Calculated properties

At the r2SCAN level, Nb2RuB2 (P4/mbm) shows a density of 8.64 g/cm3, a decomposition energy (negative if stable) of 44 meV atom⁻¹, a cohesive energy of the solid of 6.99 eV/atom and a total density of states (TDOS) at E_F of 0.48 per eV per atom.
According to HSE06, CsCl (P6₃/mmc) has a calculated minimum direct energy gap of 5.654 eV. As measured, CsCl (Pm-3m) has a band gap of 8.4 eV (approximate, exciton absorption not clearly separated, optical absorption).
At the r2SCAN level, Li₂MnCl₄ (Imma) shows a largest atom-resolved magnetic moment of 4.43 μ_B, a saturation magnetic polarisation J_s of 0.00 T and a lowest energy among non-FM spin configurations, referenced to FM of -3 meV per magnetic atom.
According to PBE, YSiGeTaO₈ (I4̄m2) has a heat of formation of -2.7 eV/atom.
According to optB86b-vdW, ErOI (P4/nmm) has a density of 7.47 g/cm3.
According to PBEsol, Cu₆PdRhN₂ (P4/mmm) ((2,2) superlattice) has a calculated E_g of 0.0 eV.
According to PBEsol, zinc-blende BN (-1.5% biaxial strain parallel to (001)) has an incompressibility of 420 GPa. When unstrained BN (cubic, F-43m) is measured, the bulk modulus is 387 GPa.
At the r2SCAN level, Al at a substitutional site (site 2 of 2) in Si-XII (1 of 32 replaced) shows an energy of substitution of 0.8 eV.
At the r²SCAN+rVV10 level, KCl₃ (Pnma) shows a pressure coefficient of the mean refractive index of 42.65 10⁻³ per GPa, a stress-optical constant C_max of 67 per TPa, a highest AO figure of merit for longitudinal acoustic waves of 69.68 10⁻¹⁵ s³/kg and a maximum Brillouin figure of merit n⁷p²/(ρv) of 1566.2 10⁻⁹ m² s/kg.
At the r2SCAN level, NiTa2S6 (C2/m) shows a mean atomic volume of 20 Å³/atom.
At the r2SCAN level, the (110) surface of CaB₆ (Pm3̄m) (14.7 Å thick) shows a workfunction of 5.2 eV. Experimentally, CaB6 (Pm-3m) has a work function of 2.86 eV (thermionic emitter).
According to PBEsol, Sr₂ZnN₂ (I4/mmm) has an incompressibility of 72 GPa.